First-principles data

Task: estimate the HSE06 result for a (001)-oriented surface of monoclinic Ti2BaO5 (C2) (top layer a half layer of Ba, then O, from the bulk band edges).
Answer: conduction band minimum below the vacuum level 1.60 eV

Task: estimate the r2SCAN+rVV10 result for rhombohedral Ca2P2Se6 (R-3) (calculated at 600 K).
Answer: phonon thermal conductivity along the a axis 1.6 W m-1 K-1, phonon thermal conductivity along b 1.6 W m-1 K-1 and LTC along the c-axis 0.40 W m-1 K-1

Q: What does r2SCAN with HSE06 band edges give for interstitial S in Mg6SeS5 (C2/m) (in the growth that favours it most) (remark: further charges may be stable)?
A: The formation energy in the 0 charge state with the Fermi level at the valence band maximum is 2.55 eV and the formation energy in the -2 charge state with the Fermi level at the valence band maximum is 9.71 eV.

Q: What does r2SCAN+rVV10 give for rhombohedral InCdSbSe (R3m) (calculated at 600 K)?
A: The median phonon MFP for thermal transport is 44 nm, the median group speed of heat-conducting phonon modes is 1.8 km s⁻¹ and the median phonon lifetime (heat-carrying modes) is 24 ps.

Q: What does r2SCAN give for BiRh3S6 (P-31c)?
A: The average volume per atom is 21.1 Å^3/atom.

Task: estimate the r2SCAN result for tetragonal MnCu2SiS4 (I-4).
Answer: calculated band gap 1.62 eV

Task: estimate the r2SCAN result for the (114) surface of CdCrO4 (I41/a) (no spin).
Answer: surface energy γ 0.50 J/m^2

Q: What does r2SCAN give for hexagonal Ga3Pt2IrLa3 (P-62m)?
A: The unsigned quadrupole coupling constant (QCC) of Ga is 32.2 MHz and the highest nuclear quadrupole resonance frequency of gallium is 17.0 MHz.